1. rhombohedral Fe1 O3 Ti1 [R3c]: rSCAN (remark: other calculations of this phase find no net moment) magnetic moment per formula unit 4.0 μB
2. tetragonal Cd1 Cu2 O4 [P4_2/mmc]: r²SCAN+U total spin moment per formula unit 0.00 μB
3. AgBr8 [C2/m]: vdW-DF3-opt2 M_tot per f.u. 0.00 Bohr magnetons
4. cubic Au2 Ca2 O7 [Fd-3m]: r²SCAN magnetic moment per formula unit 0.00 μB
5. MnIn [Pm-3m]: WC (remark: not the ground state) net moment 3.39 μB/formula unit
6. monoclinic In2 Mo1 O5 [P2_1/c]: r²SCAN+U (remark: the magnetic order is undecided) magnetic moment per formula unit 2.0 μB
7. CoTi3TaO10 [C2/m]: r²SCAN net magnetic moment 0.00 μB/formula unit
8. rhombohedral Au1 Co3 Sb8 [R-3]: PBE magnetic moment 0.00 μB/formula unit
9. orthorhombic In3 Mg5 [Fmmm]: r²SCAN total magnetic moment 0.00 μB per formula unit
10. trigonal Br6 Li2 U1 [P-31c]: HISS (remark: not the ground state) magnetic moment 2.00 μB per formula unit
11. WMoO6 [Pmn21]: r²SCAN total magnetic moment per formula unit 0.00 μB
12. MnNiSn [Cmcm]: vdW-DF (remark: other calculations of this phase find no net moment) total spin moment per formula unit 3.49 μB